Task: estimate the r2SCAN result for the 119Sn Mössbauer effect in orthorhombic Rh1 Sn3 in Cmce.
Answer: mean isomer shift δ with respect to CaSnO₃ or SnO₂ 2.19 mm/s